1. germanium(IV) sulfate (Ge(SO4)2) [C2/c, #15]: r²SCAN+rVV10 axial strain ε_a (%) at a volume strain of 1% 0.24, Δb/b (%) per 1% ΔV/V 0.53, Δc/c (%) per 1% ΔV/V 0.01
2. Cu2MoO5 [C2/m, #12]: DFT (r2SCAN) axial strain ε_a (%) at a volume strain of 1% 0.27, Δb/b (%) per 1% ΔV/V 0.40, Δc/c (%) per 1% ΔV/V 0.63